Formula  Space group  Functional  Theoretical smallest valence-to-conduction band separation at the same k-point [eV]
Cu3PSeS3  Pmn21  r2SCAN+rVV10  1.15